Task: estimate the r²SCAN result for TaW2 intermetallic (C2/m, No. 12).
Answer: unit-cell volume (12 atoms) 198.5 Å³

Q: What does r²SCAN give for LaAg2 (P6/mmm)?
A: The unit cell volume (3 atoms) is 74.10 Å³.

Q: What does r²SCAN+rVV10 give for KCuO2 (potassium copper oxide) (Cmcm, No. 63)?
A: The unit cell volume (Z = 4) is 268.2 Å³.

Task: estimate the GGA-PBE result for Ir6Sn5B2 (P-62m).
Answer: volume of the conventional unit cell (13 atoms) 219.8 Å³ and volume per atom 16.91 Å³